Formula & Symmetry & Method & Rigidity modulus [GPa] & Young's modulus [GPa] & Poisson's ratio & ρ_calc [g cm⁻³] & Bulk modulus (K) [GPa] & Universal anisotropy factor AU \\
\hline
tetragonal ScHfZnAl & P4mm & r2SCAN & 44.7 & 117 & 0.31 & 7.14 & 101 & 5.9 \\